DFT results

Formula, Space group, System, Method, Remark, Result, measured
MgPt, "P4/mmm, tetragonal", -, DFT (r2SCAN), -, interband ε2 (3 eV) 9.9; interband ε2 (5 eV) 4.7, -
Sc6WBi2, "P-62m, hexagonal", -, DFT (r2SCAN), -, bulk modulus 70 GPa, -
Sr5CaTe6, "C2/m, monoclinic", -, r²SCAN+SOC, -, "undoped Seebeck coefficient (best conducting, 900 K) -304 μV/K; undoped Seebeck coefficient (second, 900 K) -297 μV/K; undoped Seebeck coefficient (third, 900 K) -283 μV/K", -
ScTiCu4GaAl, "P4/mmm, tetragonal", -, DFT (r2SCAN), -, states at the Fermi level 0.25 per eV per atom, -
NiIn(BO3)2, "P-1, triclinic", -, r²SCAN+U, -, gap slope with pressure 23.7 meV/GPa; calculated gap slope with log volume -3.71 eV; calculated least direct gap slope with log volume -2.96 eV; log moment slope with log volume 2.27; hydrostatic bulk modulus 157 GPa, -
Li2NbO3, C2/m, holes, HSE06+SOC, -, Seebeck coefficient at 600 K (doping 1e+18 per cm³) 722 μV/K; Seebeck coefficient at 600 K (doping 1e+19 per cm³) 524 μV/K; Seebeck coefficient at 600 K (doping 1e+20 per cm³) 328 μV/K; Seebeck coefficient at 600 K (doping 1e+21 per cm³) 151 μV/K, -
monoclinic SrSiO3(11-1) on rhombohedral NaYS2(10-11), -, -, r²SCAN+rVV10, -, work of separation 0.71 J/m²; shortest distance across 2.19 Å; interface dipole 0.20 eV, -
zinc monosulfide, "P3m1, trigonal", -, DFT (r2SCAN), -, electron mass (in the ab plane) 0.21 m_e; electron mass (along c) 0.19 m_e, "ZnS (wurtzite, P63mc): electron mass 0.28 m_e (in the basal plane), electron mass 0.28 m_e (along c)"
barium cadmium diphosphate, "P-1, triclinic", holes, HSE06+SOC, "The holes are so heavy that they may hop rather than move in bands, which the calculation assumes", Seebeck coefficient at 300 K (doping 1e+18 per cm³) 735 μV/K; Seebeck coefficient at 300 K (doping 1e+19 per cm³) 536 μV/K; Seebeck coefficient at 300 K (doping 1e+20 per cm³) 338 μV/K; Seebeck coefficient at 300 K (doping 1e+21 per cm³) 147 μV/K, -
Pt2GaSi(011), "P21/m, monoclinic", -, DFT (r2SCAN), -, work function 4.55 eV, -
Li2CuCl3, "I4/mmm, tetragonal", -, HSEsol, -, calculated smallest direct gap 4.289 eV; hole mass (harmonic mean over directions) 0.835 m_e, -
Mg2Pd4Pt3, "C2/m, monoclinic", -, DFT (r2SCAN), -, field gradient Vzz (Mg) -0.37 ×10²¹ V/m²; field gradient's asymmetry (Mg) 0.34; quadrupole coupling size (Mg) 1.79 MHz; highest NQR line (Mg) 0.526 MHz, -